Calculated properties

Compound, Space group, System, lab value, Theory, Result
hexagonal GaP, -, "(11-20) surface plane, d_slab = 9.6 Å", "GaP (zincblende, F-43m): surface electron affinity = 3.65 eV (300 K)", PBEsol, surface electron affinity 3.96 eV
CdTe, -, "(001) plane strained biaxially by +1.5%, remaining dimensions unchanged", -, PET-OMat-S (machine-learned potential), "energy relative to the unstrained cell 3.650 meV/atom; mean in-plane stress, positive in tension 1.039 GPa"
orthorhombic PdK2As2, Cmcm, -, -, r²SCAN, volume 28.2 Å³/atom
trigonal ordered Ga0.5Al0.5N, P3m1, -, -, PBE, bulk modulus 184 GPa
ZrSiC2, P3m1, -, -, PBE, hole mass (harmonic mean over directions) 0.352 m_e
hexagonal Cd3Ba4O4S3, P6_3mc, -, -, r²SCAN, density 5.26 g/cm³; energy above competing phases 14 meV/atom; cohesive energy 4.26 eV/atom
Na2S, P63/mmc, -, "Na2S (C1, Fm-3m): density = 1.856 g/cm³; Na2S (antifluorite, Fm-3m): cohesive energy = 207.4 kcal/mol", r2SCAN+rVV10, density 2.19 g/cm³; energy above competing phases 86 meV/atom; cohesive energy 2.97 eV/atom
tetragonal AlIn2N3, I-4m2, -, -, optB86b-vdW, hole mass (harmonic mean over directions) 0.184 m_e